Calculated properties

monoclinic Ag2CuNiO4 [P2/m] was studied in PET-OMat-S (machine-learned potential), where its volume equals 12 Å³/atom.
CuNbO3 [R-3] was studied in r2SCAN (remark: elastically unstable), where its density equals 5.97 g/cm³.
tetragonal CuLiNa2O2 [I4/mmm] was studied in r2SCAN, where its density equals 2.976 g/cm³, its mean distance to the nearest neighbour equals 1.990 Å, its lattice constant a equals 4.822 Å, its lattice constant c equals 7.126 Å and its mean distance from the Li site to its 22 nearest neighbours equals 3.245 Å.
a film of ZrNi2Si2 on 3C-SiC (001) was studied in r²SCAN with HSE06 band edges (remark: this method failed its lab check), where its electron barrier equals 0.55 eV and its hole barrier equals 1.68 eV.
P-62m CaP(10-10) on F-43m HfPdSn(110) was studied in r²SCAN+rVV10 with HSE06 band edges, where its valence offset (film less substrate) equals -0.39 eV and its conduction offset (film less substrate) equals 0.05 eV.
hexagonal Au5Zn4 [P63/mcm] was studied in r2SCAN, where its states at the Fermi level equals 0.26 per eV per atom.
Within r2SCAN, rhombohedral Ga3Ru4W [R-3m] is found to have a plasma frequency of 3.51 eV, a rms Fermi velocity of 4.63 ×10⁵ m/s, a resistivity times mean free path of 19.1 ×10⁻¹⁶ Ω m², a lowest plasma frequency of 2.96 eV, a highest plasma frequency of 3.75 eV and a resistivity times mean free path along best axis of 16.8 ×10⁻¹⁶ Ω m².
OsO2 [Pbcn] was studied in r2SCAN, where its calculated band gap equals 0.0 eV.